When FeMnGe (P-3m1) is calculated with r2SCAN+rVV10, the magnetization M is 0.5 μB/atom.
When LiPN2 (I-42d) (+2% uniaxial strain along [100]) is calculated with PBEsol, the bulk modulus B is 132 GPa.
When Mg2SrSb2 (P-3m1) is calculated with PET-MAD-S 1.6 (machine-learned potential), the ΔE_f is -0.9 eV per atom.
When monoclinic sodium nickel dioxide (j: 0.4, double counting: following, kelvin: 600) is calculated with PBEsol+DMFT at 600 K with J = 0.4 eV, paramagnetic, the DMFT bandgap E_g in the PM phase is 0.5 eV, the maximum persistent local magnetic moment along one axis in the paramagnetic state (DMFT) is 0.9 μ_B and the highest DMFT-calculated instantaneous local moment along the quantization axis is 1.25 μ_B.
When K6PCl3 (R3) is calculated with r2SCAN+rVV10, the V/N is 38 A^3/atom.
We ran r2SCAN+rVV10 with independent particles and HSE06's gap on CaCdPCl (P-3m1) and found that its ε_∞ (IPA) is 6.12, its polarization anisotropy of the absorption onset is 0.57 eV, its photovoltaic efficiency limit for an absorber thickness of 500 nm is 8.9 % and its linear absorption coefficient at a wavelength of 589 nm is 0.00 per μm.
When Zr2K2O5 (C2/c) is calculated with r2SCAN, the crystallographic density D_x is 4.08 g cm⁻³, the ΔE vs. competing phases is 20 meV atom⁻¹ and the cohesive energy is 6.09 eV per atom. In experiments on Zr2K2O5 (β, Pnna), the density is 4.08 g/cm³ (single crystal, X-ray density).
We ran PBE on Ti9S10 (P-6m2) and found that its ΔE_f is -1.4 eV per atom.
When WC-type molybdenum monophosphide (uniaxial [0001] strain of +1.6%) is calculated with AM05, the ρλ figure of merit for basal-plane transport is 12.48 10⁻¹⁶ Ω m², the ρ × λ parallel to the c axis is 8.890 10⁻¹⁶ Ω m², the elastic strain energy is 4.481 meV atom⁻¹ and the tension-positive uniaxial stress is 6.390 GPa.
We ran HSE06 on K2MgSe2O6 (R-3m) and found that its ΔE_f is -1.6 eV per atom.
We ran LDA on In2Na (P63/mmc) and found that its V/N is 25 A^3/atom.
We ran LDA on Pt6Ga2Al7 (R-3) and found that its V/N is 16 A^3/atom.